r²SCAN+rVV10 predicts that SrMgBiF (space group P4/nmm) has a mean phonon frequency ⟨ω⟩ for Sr atoms of 110 cm^-1, a mean phonon frequency ⟨ω⟩ for Mg atoms of 224 cm^-1, a mean phonon frequency ⟨ω⟩ for Bi atoms of 77 cm^-1 and a mean phonon frequency ⟨ω⟩ for F atoms of 216 cm^-1.

r2SCAN gives RbOH (rubidium hydroxide) (space group Cmc21, orthorhombic) a mean phonon frequency ⟨ω⟩ for Rb atoms of 81 cm^-1, a mean phonon frequency ⟨ω⟩ for O atoms of 252 cm^-1 and a mean phonon frequency ⟨ω⟩ for H atoms of 1669 cm^-1.

r2SCAN predicts that V3N2 (space group R-3c, rhombohedral) has a mean phonon frequency ⟨ω⟩ for V atoms of 273 cm^-1 and a mean phonon frequency ⟨ω⟩ for N atoms of 571 cm^-1.

r2SCAN predicts that cubic dicalcium silicide has a mean phonon frequency ⟨ω⟩ for Ca atoms of 156 cm^-1 and a mean phonon frequency ⟨ω⟩ for Si atoms of 215 cm^-1.

r2SCAN gives Y(HCO2)3 (yttrium(III) formate) (space group R3m, rhombohedral) a mean phonon frequency ⟨ω⟩ for Y atoms of 174 cm^-1, a mean phonon frequency ⟨ω⟩ for H atoms of 1682 cm^-1, a mean phonon frequency ⟨ω⟩ for C atoms of 920 cm^-1 and a mean phonon frequency ⟨ω⟩ for O atoms of 495 cm^-1.

r2SCAN gives Na3Sn2ClF6 (space group R-3c, rhombohedral) a mean phonon frequency ⟨ω⟩ for Na atoms of 194 cm^-1, a mean phonon frequency ⟨ω⟩ for Sn atoms of 121 cm^-1, a mean phonon frequency ⟨ω⟩ for Cl atoms of 102 cm^-1 and a mean phonon frequency ⟨ω⟩ for F atoms of 259 cm^-1.

r²SCAN+rVV10 predicts that Sr3Te2Se (space group P-3m1, trigonal) has a mean phonon frequency ⟨ω⟩ for Sr atoms of 110 cm^-1, a mean phonon frequency ⟨ω⟩ for Te atoms of 93 cm^-1 and a mean phonon frequency ⟨ω⟩ for Se atoms of 113 cm^-1.

r2SCAN gives CaGe (space group Cmcm, orthorhombic) a mean phonon frequency ⟨ω⟩ for Ca atoms of 167 cm^-1 and a mean phonon frequency ⟨ω⟩ for Ge atoms of 139 cm^-1.